Calculations on Mg2 N2 Sr1 (space group Pnma) with Meep, on r2SCAN with the gap of HSE06 yield a wire grid polarizer contrast ratio at 193 nm of 31.1 dB and a wire-grid polarizer transmittance at 193 nm of 27 %.
Calculations on Cu2 La2 Mg1 O6 (space group I4/mmm) with Meep, on r2SCAN+U with the gap of HSE06 yield a wire grid polarizer contrast ratio at 193 nm of 10.6 dB and a wire-grid polarizer transmittance at 193 nm of 49 %.
Calculations on As2 S1 Tb3 (space group Immm) with Meep, on r2SCAN+rVV10 yield a wire grid polarizer contrast ratio at 193 nm of 26.4 dB and a wire-grid polarizer transmittance at 193 nm of 29 %.